Calculated properties

At the PET-OMAD-S (machine-learned potential) level, CdHg3S2TeSe (space group Imm2) shows a conventional cell volume of 904.0 Å³, a number of formula units Z of 4 and a volume per atom of 28.25 Å³.
According to EAM (force field), Fe<sub>6</sub>Co<sub>5</sub>Ni (space group Cmmm) has a conventional cell volume (Z = 2) of 273.5 Å³.
At the LAK level, Ti<sub>2</sub>PtNiSi<sub>2</sub> (space group R3m) shows a conventional cell volume (hexagonal axes, Z = 3) of 286.4 Å³.
At the r2SCAN meta-GGA level, Lu2AgAl3 (space group R-3m) shows a conventional cell volume (hexagonal axes, Z = 3) of 346.9 Å³.
According to r2SCAN meta-GGA, Cr<sub>2</sub>WHfN<sub>4</sub> (space group P3m1) (remark: doubtful) has a conventional cell volume of 152.7 Å³ and a number of atoms in the cell of 16.
At the r2SCAN+rVV10 level, tetragonal BaO<sub>2</sub> (space group I4/mmm) shows a conventional cell volume (6 atoms) of 97.92 Å³.
At the r2SCAN meta-GGA level, CuHg(SeO3)2 (space group P21/c) shows a conventional cell volume of 592.8 Å³ and a number of atoms in the cell of 40.
According to r2SCAN meta-GGA, MgNi6 (space group R-3) has a conventional cell volume (hexagonal axes) of 236.7 Å³ and a number of formula units Z of 3.
According to r2SCAN+rVV10, IrRu4Ni3 (space group P2/m) has a conventional cell volume (8 atoms) of 100.3 Å³.
At the DFT (PBEsol) level, RhIn<sub>2</sub> (space group Fm-3m) shows a conventional cell volume (12 atoms) of 248.5 Å³.
According to r2SCAN meta-GGA, cubic perovskite CsCdF3 (space group Pm-3m) has a conventional cell volume of 90.37 Å³ and a number of formula units Z of 1.
According to r2SCAN meta-GGA, gadolinium ferrite (GdFeO3) (space group Pnma, No. 62) has a conventional cell volume of 229.4 Å³, a number of atoms in the cell of 20 and a volume per atom of 11.47 Å³.